First-principles data

| compound | theory | lattice energy relative to the quartz form [kJ/mol per T] |
|---|---|---|
| SiO₂ in the SSZ-35 (STF) framework at 0.7 bar and 310 K | PBE-D3(BJ) | 10.8 |